DFT results

Q: What does r2SCAN meta-GGA give for Ba on Hf's site next to In on Hf's site in monoclinic HfO2 in P21/c?
A: The metastable (−2/−3) defect level above the top of the valence band is 1.39 eV.

Q: What does r2SCAN meta-GGA give for a nearest-neighbor N_O–V_O pair in anatase titanium(IV) oxide (remark: N_O–v_O(+1) is lower with its parts further apart; a level of N_O–v_O may be missing)?
A: The metastable (+2/+1) defect level above the top of the valence band is 1.02 eV.

Q: What does HSE06 hybrid DFT give for a nearest-neighbor B_Si–Mg_Si pair in α-quartz silicon(IV) oxide in P3221, No. 154 (remark: the host may rearrange around B_Si–Mg_Si(+2))?
A: The metastable (+2/+1) defect level above the top of the valence band is 0.40 eV and the metastable (+2/+1) defect level below the bottom of the conduction band is 7.38 eV.